First-principles data

| crystal | symmetry | method | remark | result |
|---|---|---|---|---|
| Ru3Ni3Ge2Si2 | Cm | hybrid DFT (HSE06) | - | cell volume V 271.6 Å³; number of formula units Z 2; volume per atom 13.58 Å³ |
| CsSn4Bi3 | P4/mmm | HSE03 | - | cell volume V 301.0 Å³; number of atoms in the cell 8 |
| body-centered tetragonal indium | - | PBEsol+D3(BJ) | - | unit-cell volume (2 atoms) 48.52 Å³ |
| monoclinic TaTiPtSe₆ | Cm | rev-vdW-DF2 | doubtful: this method may have relaxed the cell to another structure than the given one | volume of the conventional unit cell 395.4 Å³; number of formula units Z 2 |